First-principles data

- ZrNbGe₂Sb₂ [No. 99], neutral V_Zr, supercell of 24 atoms: r2SCAN meta-GGA density of states within about 0.4 eV of the Fermi level 0.348 states/eV per atom
- IrPtCo6Si4 [Pm], +0.5% biaxial strain in the (001) plane: r2SCAN meta-GGA density of states within about 0.4 eV of the Fermi level 0.546 states/eV per atom, spin polarisation near the Fermi level -33.98 %, largest spin moment on one atom 1.269 μB
- NbMo₁₁Al₄ [No. 121]: HSE06 hybrid DFT density of states within about 0.4 eV of the Fermi level 0.325 states/eV per atom
- LaBi₂ [No. 62]: DFT (PBEsol) density of states within about 0.4 eV of the Fermi level 0.527 states/eV per atom
- Mo3Co3Al2 [R32], Sn substituting for Al, 1 in 8: BEEF-vdW density of states within about 0.4 eV of the Fermi level 0.938 states/eV per atom
- Pt₂ZnSi₂ [No. 12], Ge_Si, 25% Ge doping: DFT-LDA density of states within about 0.4 eV of the Fermi level 0.272 states/eV per atom
- VRuGa [No. 107], W_V, 1 out of 9: HSE06 hybrid DFT density of states within about 0.4 eV of the Fermi level 0.356 states/eV per atom
- NbW₃S₅Te₃ [No. 156], As_S (site 3 of 5), 1 out of 15: rev-vdW-DF2 (remark: doubtful) density of states within about 0.4 eV of the Fermi level 0.407 states/eV per atom
- HfPd₄Al₃ [No. 166]: rev-vdW-DF2 density of states within about 0.4 eV of the Fermi level 0.451 states/eV per atom
- SrZn₂GeSi [No. 42]: DFT (PBEsol) density of states within about 0.4 eV of the Fermi level 0.222 states/eV per atom
- Pd₃NiSe₈ [No. 12]: OFR2 density of states within about 0.4 eV of the Fermi level 0.410 states/eV per atom
- W₃ZrS₇Te [No. 156], external pressure of 1 GPa: r²SCAN+D3(BJ) (remark: doubtful: the average over energy may be far from the value at the Fermi level itself, and can even change the other way) density of states within about 0.4 eV of the Fermi level 0.152 states/eV per atom
- Sr2Au4ZnAl3 [P-4m2], Ag substituting for Au (site 2 of 3), 25% Ag: r²SCAN+SOC density of states within about 0.4 eV of the Fermi level 0.473 states/eV per atom
- Sc₂Pt₉Zn [No. 123]: optB88-vdW density of states within about 0.4 eV of the Fermi level 0.674 states/eV per atom
- Zr5TiN6 [P-3m1]: DFT (PBEsol) density of states within about 0.4 eV of the Fermi level 0.349 states/eV per atom, shear modulus (Hill average) 166.4 GPa, Young's modulus (Hill average) 414.5 GPa, elastic constant C11 475.2 GPa, elastic constant C12 149.8 GPa, elastic constant C13 185.8 GPa
- Nb₂VCN₂ [No. 38]: r2SCAN meta-GGA density of states within about 0.4 eV of the Fermi level 0.469 states/eV per atom
- Zr₃InN [No. 63], C_N, 1 out of 6: HSEsol density of states within about 0.4 eV of the Fermi level 0.425 states/eV per atom
- 9R-BaRuO3 [R-3m], -1.2% uniaxial strain along [11-20]: HSE06 hybrid DFT (remark: doubtful: the average over energy may be far from the value at the Fermi level itself, and can even change the other way) density of states within about 0.4 eV of the Fermi level 0.355 states/eV per atom
- CaTa₇O₉ [No. 123]: r2SCAN meta-GGA density of states within about 0.4 eV of the Fermi level 0.196 states/eV per atom, shear modulus (Hill average) 126.7 GPa, Young's modulus (Hill average) 322.5 GPa, elastic constant C11 543.9 GPa, elastic constant C12 107.0 GPa, elastic constant C13 108.4 GPa
- Ta₂AlC MAX phase [No. 194], Pb_Al, 1 out of 8: r2SCAN meta-GGA density of states within about 0.4 eV of the Fermi level 0.327 states/eV per atom
- ScMo₂AlIn₃ [No. 65], Cmmm-ordered, unlike-pair fraction 25%: r²SCAN+D3(BJ) density of states within about 0.4 eV of the Fermi level 0.531 states/eV per atom
- Re₃SnS₄Te₄ [No. 160], neutral Sn_Te (next to 2 Re and 1 Sn), supercell of 24 atoms: AM05 density of states within about 0.4 eV of the Fermi level 0.421 states/eV per atom
- PdSeS [No. 156]: rev-vdW-DF2 density of states within about 0.4 eV of the Fermi level 0.380 states/eV per atom
- TiNiAl2 [P4/mmm], neutral Ti-on-Al antisite, 32-atom cell: r2SCAN meta-GGA density of states within about 0.4 eV of the Fermi level 0.566 states/eV per atom
- TaV₂Nb₂Si₁₀ [No. 139]: MS2 density of states within about 0.4 eV of the Fermi level 0.363 states/eV per atom
- RuIr₃ [No. 123], neutral V_Ir (next to 12 Ir), supercell of 32 atoms: SG4 density of states within about 0.4 eV of the Fermi level 0.924 states/eV per atom
- SrSb2 [P21/m], Zr substituting for Sr, 1 in 8: DFT (PBEsol) density of states within about 0.4 eV of the Fermi level 0.354 states/eV per atom
- MnCo2Al3 [Cmmm]: MS1 (remark: not the ground state) density of states within about 0.4 eV of the Fermi level 0.460 states/eV per atom, largest spin moment on one atom 2.930 μB
- HfZr₂Zn₃ [No. 123]: HSE06 hybrid DFT density of states within about 0.4 eV of the Fermi level 0.282 states/eV per atom
- IrGa4Al [I4/mcm], -2.4% biaxial strain in the (001) plane: optB88-vdW (remark: doubtful: the average over energy may be far from the value at the Fermi level itself, and can even change the other way) density of states within about 0.4 eV of the Fermi level 0.379 states/eV per atom
- NbSi [Amm2]: r2SCAN meta-GGA density of states within about 0.4 eV of the Fermi level 0.437 states/eV per atom, energy relative to the Cmmm structure -11.83 meV/atom
- SiSn [P2/m]: HSE06 hybrid DFT density of states within about 0.4 eV of the Fermi level 0.084 states/eV per atom